DFT results

## ZrTiSn (P4/nmm, #129)
PBEsol results
unit cell volume: 121.9 Å³
number of atoms in the cell: 6

## Mg4P6N12Te (I-43m)
r2SCAN results
unit cell volume (Z = 2): 593.4 Å³

## Rb2Sn2O3 (R-3m, #166)
MACE-MPA-0 (machine-learned potential) results
conventional cell volume (hexagonal axes): 533.0 Å³
number of atoms in the cell: 21

## Cr2Al (P-3m1, #164)
PBEsol results
cell volume (3 atoms): 36.03 Å³

## Hg2As3I (C2/c)
PBEsol results
conventional cell volume (Z = 4): 647.1 Å³
volume per atom: 26.96 Å³

## spherocobaltite (cobaltous carbonate)
PBEsol, at 300 K with vibrations, on the crystal relaxed again in that results
cell volume V (hexagonal axes): 274.8 Å³
number of atoms in the cell: 30

## common salt
PBE results
unit cell volume (8 atoms): 184.5 Å³

## IrI2Cl (C2/m, #12)
r2SCAN+rVV10 results
volume of the conventional unit cell (Z = 4): 478.6 Å³

## Ba2Zn3AlSn4 (P-4m2, #115)
r2SCAN results
cell volume V: 260.0 Å³
number of atoms in the cell: 10

## NaCl-type gallium mononitride
TM results
volume of the conventional unit cell (8 atoms): 75.90 Å³

## VCr (Pm-3m, #221)
rSCAN results
cell volume V (Z = 1): 24.31 Å³

## ScGaGe (Cmcm, #63)
r2SCAN+rVV10 results
cell volume V: 214.7 Å³
number of formula units Z: 4